DFT results

Ba3Sr3BiSb2Cl3 [Cm] | rMS-RPBEl | harmonic average of the effective mass of holes over crystal directions 0.623 m₀
AgBi₂GeTe₄ [No. 10] | r2SCAN+rVV10 | cell volume per atom 29.2 Å3/atom
Cu₄Ag₃ [No. 139] | DFT (r2SCAN) | L* (CIELAB colour) 88 | a* 4 | CIELAB b* (+ yellow, − blue) 7 | CIELAB chroma C* 8
SnGe3Pb6 [I-4m2], +3% biaxial strain in the (001) plane | v2-sregTM | density of states within about 0.2 eV of the Fermi energy 0.252 states/eV per atom